Computed values

Task: estimate the LDA result for the (001) Co₂Cu₂Al surface (I4/mmm) (7.1 Å film).
Answer: surface energy 2.15 J/m2

Q: What does r2SCAN give for the (102) Fe₆CoSi surface (P4/mmm)?
A: The surface energy is 2.57 J/m2.

Q: What does r2SCAN give for the (0001) Ti₂Nb₂GaC₃ surface (P6₃/mmc)?
A: The surface energy is 2.16 J/m2.

Q: What does r2SCAN give for the (213) surface of LaRuSi3 (I4mm)?
A: The surface energy is 1.50 J/m2.

Q: What does r2SCAN give for the (10-11) surface of MgZn4Se5 (P3m1)?
A: The surface energy is 0.49 J/m2.

Q: What does PET-OMat-S (machine-learned potential) give for the (010) AuAg₃ surface (C2/m) (5.7 Å film)?
A: The surface energy is 0.86 J/m2.

Q: What does r2SCAN+rVV10 give for the (001) Pa₂SnO₆ surface (P1̄)?
A: The surface energy is 0.31 J/m2.

Q: What does r2SCAN give for the (022̄7) MgTi₄C₂N₃ surface (P3m1)?
A: The surface energy is 1.55 J/m2.

Task: estimate the PBEsol result for the (101) Ba₃Ni₂O₆ surface (I4/mmm) (7.6 Å film) (remark: doubtful).
Answer: surface energy 0.72 J/m2

Task: estimate the SevenNet-l3i5 (machine-learned potential) result for the (010) surface of Rb2CaZn2Se4 (C2/m) (8.2 Å film).
Answer: surface energy 0.39 J/m2

Q: What does r2SCAN give for the (10-11) surface of Hf6C (R-3)?
A: The surface energy is 2.00 J/m2.

Task: estimate the r2SCAN+rVV10 result for the (201) PbSe₃ surface (P4̄2₁m).
Answer: surface energy 0.41 J/m2

Task: estimate the PBEsol result for the (100) Pb₂HfRuO₆ surface (I4/m) (8.5 Å film).
Answer: surface energy 1.24 J/m2

Q: What does r2SCAN give for the (112) ZnAu₂GeO₄ surface (I4̄2d)?
A: The surface energy is 0.78 J/m2.

Task: estimate the r2SCAN result for the (100) CdGaAlSiAs₄ surface (Pc).
Answer: surface energy 0.62 J/m2

Q: What does HSE06 give for the (100) NbPt₂ surface (Immm) (7.0 Å film) (remark: doubtful: it includes the strain energy of another functional's geometry)?
A: The surface energy is 2.50 J/m2.

Q: What does r2SCAN give for the (11-20) surface of CaAu2Zn3 (P6/mmm)?
A: The surface energy is 1.01 J/m2.

Q: What does r2SCAN give for the (111̄) LiSr₁₅(O₂)₁₆ surface (Cm)?
A: The surface energy is 0.57 J/m2.

Task: estimate the PBEsol result for the (010) surface of Hf2NiGe2 (C2/m) (3.9 Å film).
Answer: surface energy 2.08 J/m2

Q: What does r2SCAN+rVV10 give for the (101̄1) Ni₆P₂S surface (P6̄2m) (no spin)?
A: The surface energy is 0.83 J/m2.

Q: What does r2SCAN give for the (001) Sr₉La₆Al₆Re₂Tc₂O₃₅ surface (C2/m)?
A: The surface energy is 1.27 J/m2.

Q: What does HSE06 give for the (112̄0) Hf₃ZrN₃ surface (R3m) (8.0 Å film) (remark: doubtful: it includes the strain energy of another functional's geometry)?
A: The surface energy is 2.47 J/m2.

Task: estimate the BLYP result for the (100) surface of Pt7Ag5 (P2/m) (11.9 Å film) (remark: doubtful: it includes the strain energy of another functional's geometry).
Answer: surface energy 0.99 J/m2

Task: estimate the r2SCAN result for the (010) Cu₂SCl surface (Pmn2₁).
Answer: surface energy 0.19 J/m2

Task: estimate the r2SCAN result for the (001) NdPtGa surface (Pnma) (outermost layer Ga, subsurface Pt).
Answer: surface energy 1.43 J/m2

Task: estimate the r2SCAN result for the (101̄2) Nb₂InC MAX phase surface.
Answer: surface energy 2.06 J/m2

Q: What does r2SCAN give for the (001) SrPd₂Sn₂ surface (P2₁/m)?
A: The surface energy is 1.00 J/m2.

Task: estimate the r2SCAN+rVV10 result for the (10-11) surface of CsNdTe2 (R-3m) (ending in half a plane of Cs over Te).
Answer: surface energy 0.47 J/m2

Task: estimate the r2SCAN+rVV10 result for the (110) Ga₂AlN₃ surface (Cmc2₁).
Answer: surface energy 2.33 J/m2

Q: What does r2SCAN give for the (100) CaCdBe(SeO₄)F₄ surface (I4̄m2)?
A: The surface energy is 0.35 J/m2.

Task: estimate the r2SCAN+rVV10 result for the (022̄1) rhombohedral GeSe surface.
Answer: surface energy 0.48 J/m2

Task: estimate the r2SCAN+rVV10 result for the (111) Na₄PbBi₃ surface (Pmma) (remark: perhaps lowered by a distortion).
Answer: surface energy 0.44 J/m2